## CsLaMgTe3 (Cmcm)
r2SCAN+rVV10 results
cell volume: 956.9 Å³
number of atoms in the cell: 24
volume per atom: 39.87 Å³

## Cd$_{5}$HgS$_{5}$Se (#156)
Stillinger-Weber (force field) results
unit cell volume (Z = 1): 304.2 Å³
volume per atom: 25.35 Å³

## rock-salt CaO (Fm-3m)
r2SCAN+rVV10 results
cell volume (8 atoms): 109.2 Å³

## barium calcium silicide BaCaSi (#189)
SCAN results
unit-cell volume (Z = 3): 296.3 Å³